Calculated properties

Compound	Symmetry	System	Functional	Remark	Mean atomic volume [Å^3/atom]
HfZr<sub>5</sub>C<sub>6</sub> (hafnium zirconium carbide)	C2/m	ε<sub>biax</sub> = +1.5% in the (100) plane	PET-OMAD-S (machine-learned potential)	-	13
BaCo2In3	Cmcm	-	r2SCAN	-	23
Ir-Cu compound IrCu<sub>6</sub>	R-3m	-	MACE-MPA-0 (machine-learned potential)	-	12
MgHg<sub>2</sub>Cl<sub>6</sub> (magnesium mercury chloride)	C2/m	-	LDA+U	-	23
Mn-Fe-Pt-Ni compound MnFe<sub>3</sub>PtNi<sub>3</sub>	Imm2	ε<sub>biax</sub> = +0.5% in the (001) plane	r2SCAN	-	12
Mn-Cu-Ga compound Mn<sub>2</sub>CuGa<sub>4</sub>	I4/mmm	-	r2SCAN	-	15
MgSnO3	Pm-3m	-	PBEsol	-	13
Zr-Co-In-Sn compound Zr<sub>4</sub>Co<sub>2</sub>In<sub>4</sub>Sn	P2/m	-	r2SCAN	-	20
SrCaMgH<sub>6</sub> (strontium calcium magnesium hydride)	P3m1	-	PET-MAD-S 1.6 (machine-learned potential)	-	11
YHf2Ir3	P4/mmm	-	r2SCAN	-	18
BaPd<sub>3</sub>Si<sub>5</sub> (barium palladium silicide)	Pmmn	-	r2SCAN	-	18
MnI<sub>2</sub>F	P-1	-	r2SCAN+U+rVV10	-	31
Co-Al compound Co<sub>2</sub>Al<sub>3</sub>	I4/mmm	-	r2SCAN	-	12
La-Sn compound La<sub>3</sub>Sn<sub>2</sub>	P4/mbm	-	r2SCAN	-	34
Ca<sub>3</sub>VO<sub>4</sub> (calcium vanadium oxide)	Cmmm	-	HISS	not the ground state	13
NpHICl	R3m	-	r2SCAN+rVV10	-	25
HfZr<sub>3</sub>O (hafnium zirconium oxide)	Pm-3m	-	r2SCAN+rVV10	-	18
Mg<sub>2</sub>SeTe	R-3m	-0.5% uniaxial strain parallel to [1-100]	r2SCAN	-	23
Li<sub>2</sub>BaSiS<sub>4</sub>	I-42m	-	r2SCAN0	-	22
Ba-Sn-Bi compound Ba<sub>2</sub>SnBi<sub>2</sub>	Immm	-	r2SCAN+SOC	-	38
AgRh<sub>5</sub>S<sub>8</sub> (silver rhodium sulfide)	F-43m	-	r2SCAN	-	18
Lu-Pt compound Lu<sub>3</sub>Pt<sub>4</sub>	R-3	-	r2SCAN	-	19
Mg-Zr-Mo compound MgZr<sub>2</sub>Mo	P4/mmm	+0.75% uniaxial strain parallel to [001]	r2SCAN	-	21
Ba4MgZn	P4/mmm	-	r2SCAN	-	47
KPaO<sub>2</sub>Se	P4mm	-	r2SCAN	-	21
Ni6RhPt	P4/mmm	-	r2SCAN	-	12
Ag2MgTe2	P-3m1	-	r2SCAN+rVV10	-	25
FeAl15Sn8O32	P1	-	HSEsol	-	14
Tl6Fe3Br14	P1	-	r2SCAN+U+rVV10	-	33
Na<sub>3</sub>In<sub>2</sub>GaO<sub>6</sub> (sodium indium gallium oxide)	C2/m	-	PBEsol	-	12
MnRh2Al3	P4/mmm	+1% biaxial strain in the (110) plane	MS1	-	13
Ca<sub>6</sub>VS<sub>4</sub>O<sub>4</sub>	I4/mmm	-	PET-OMat-S (machine-learned potential)	-	20